First-principles data

## PbAl2GeO6 (R-3, rhombohedral)
r²SCAN+rVV10 results
shear modulus: 45 GPa
E-modulus: 109 GPa

## BiInO3 (Pnma, orthorhombic)
r²SCAN+rVV10 results
shear modulus: 62 GPa
E-modulus: 164 GPa

## Y4Mg5Al3 (P-6m2, hexagonal)
DFT (r2SCAN) results
shear modulus: 38 GPa
E-modulus: 93 GPa

## FeAl2O4 (I4_1/amd, tetragonal)
r²SCAN+U results
shear modulus: 86 GPa
E-modulus: 226 GPa
observed: FeAl2O4 (hercynite spinel, Fd-3m): shear modulus 84 GPa

## ThB6 (Pm-3m, cubic)
DFT (r2SCAN) results
shear modulus: 126.9 GPa
E-modulus: 315 GPa

## Mg4VO5 (I4/m, tetragonal)
r²SCAN+U results
shear modulus: 129 GPa
E-modulus: 309 GPa

## SrBeO2 (I-42d, tetragonal)
DFT (r2SCAN) results
shear modulus: 58 GPa
E-modulus: 151 GPa

## Mo2ZnN (P6_3mc, hexagonal)
DFT (r2SCAN) results
shear modulus: 94 GPa
E-modulus: 245 GPa

## HfNF (Pbcm, orthorhombic)
DFT (r2SCAN) results
shear modulus: 56 GPa
E-modulus: 149 GPa

## LaAsTe (Pnma, orthorhombic)
DFT (r2SCAN) results
shear modulus: 37 GPa
E-modulus: 92 GPa

## Hf2PdCu (Amm2, orthorhombic)
DFT (PBE) results
shear modulus: 32 GPa
E-modulus: 90 GPa

## CaLu3Mg2Ga3 (Amm2, orthorhombic)
DFT (r2SCAN) results
shear modulus: 43.5 GPa
E-modulus: 105 GPa

## W2NiC2 (I4/mmm, tetragonal), without spin polarization
DFT (r2SCAN) results
shear modulus: 132 GPa
E-modulus: 342 GPa

## MoCoB (Pnma)
DFT (r2SCAN) results
shear modulus: 195.4 GPa
E-modulus: 489 GPa

## PtMoO4 (C2/c, monoclinic)
DFT (r2SCAN) results
shear modulus: 44 GPa
E-modulus: 110 GPa

## LuIn3 (Pm-3m, cubic)
DFT (r2SCAN) results
shear modulus: 25 GPa
E-modulus: 65 GPa